Compound, Symmetry, Functional, Result, observed
AlFeSm₃S₇, "P6₃, #173", DFT-r2SCAN, vibrational entropy (50 K) 38 J/(mol K); vibrational entropy (100 K) 119 J/(mol K); vibrational entropy (200 K) 263 J/(mol K); vibrational entropy (298 K) 367 J/(mol K); vibrational entropy (600 K) 565 J/(mol K); vibrational entropy (1000 K) 715 J/(mol K), -
Pd3Sn with Pb on 2 of 5 Sn sites, -, DFT-r2SCAN, volume change on forming from the elements -11.28 %; heat of formation -0.4546 eV/atom; energy above competing phases 0.0009 eV/atom, -
Y₄LiS₅, "I4/m, #87", DFT-r2SCAN, energy above hull 4 meV/atom; cohesive energy 5.51 eV/atom; states at Fermi level 0.29 per eV per atom; unenhanced Sommerfeld coefficient 6.9 mJ/(mol K²); density 4.19 g/cm³, -
NiPrSi₂, "Amm2, #38", PBEsol+DMFT, electronic heat capacity coefficient γ 5.968 mJ/(mol K²), -
IrRuO₄, "Cmmm, #65", PBEsol+DMFT, electronic heat capacity coefficient γ 11.112 mJ/(mol K²), -
Au₄Cu₃Pt, "C2/m, #12", DFT-r2SCAN, energy above hull 98 meV/atom; cohesive energy 3.87 eV/atom; states at Fermi level 0.30 per eV per atom; unenhanced Sommerfeld coefficient 5.68 mJ/(mol K²); density 16.01 g/cm³; formation energy with spin-orbit coupling 0.004 eV/atom, -
NbNi2Al, P63/mmc, PBEsol+DMFT, electronic heat capacity coefficient γ 9.244 mJ/(mol K²), "NbNi2Al (Heusler, Fm-3m): Sommerfeld coefficient = 10.948 mJ/(mol K²)"
Sc₈CP₃Te₃, "R3̄m, #166", DFT-r2SCAN, energy above hull 90 meV/atom; cohesive energy 5.10 eV/atom; states at Fermi level 0.78 per eV per atom; unenhanced Sommerfeld coefficient 27.5 mJ/(mol K²); density 4.19 g/cm³; formation energy with spin-orbit coupling -1.314 eV/atom, -